1. GeS5Y6 (space group C2/m): DFT-r2SCAN heat of formation -2.1 eV per atom
2. Ag4Au5 (space group I4/mmm): r2SCAN+D4 heat of formation -0.1 eV per atom
3. CsTbCdSe3 (space group Cmcm): vdW-DF2 heat of formation -1.4 eV per atom
4. Ca4In3Ge (space group Pmm2): DFT-r2SCAN heat of formation -0.6 eV per atom
5. LaNiO6RuSr (space group Pc): r2SCAN+U heat of formation -2.4 eV per atom
6. Cs2PdRh2S4 (space group Fmmm): r2SCAN+rVV10 heat of formation -0.8 eV per atom
7. BaO5Sc3 (space group Cmcm): DFT-r2SCAN heat of formation -3.4 eV per atom
8. Ga2VZn (space group P4/mmm): DFT-HSE06 heat of formation -0.2 eV per atom
9. AsCaScSe (space group R3m): DFT-r2SCAN heat of formation -1.9 eV per atom
10. BeF4LiNa (space group Cmcm): DFT-r2SCAN heat of formation -3.3 eV per atom
11. AgSn2Sr2 (space group C2/m): DFT-r2SCAN heat of formation -0.6 eV per atom
12. Rh4GeB (space group Pnma): DFT-r2SCAN heat of formation -0.3 eV per atom